DFT results

(11-20)-oriented ordered AlP₀.₄Sb₀.₆ surface (space group No. 160), 8.3 Å film by DFT-HSE06 => calculated E_g 1.47 eV
CsLu(SeO4)2 (space group P-3) by DFT-r2SCAN => B/G ratio 1.16, longitudinal sound velocity 2.81 km/s, transverse sound velocity 1.78 km/s, average speed of sound 1.96 km/s, θ_D 220 K, κ_ph,min 0.50 W/m-K
NbNiTa (space group No. 46) by DFT-r2SCAN => imaginary part of the interband dielectric function at 3 eV 20, imaginary part of the interband dielectric function at 5 eV 10
ClGaTe (space group No. 58), silicon substitutional on gallium (Si_Ga) by r2SCAN+rVV10 with HSE06 band edges => photoluminescence linewidth at room temperature for recombination of a valence-band hole with the defect in charge state 0 0.45 eV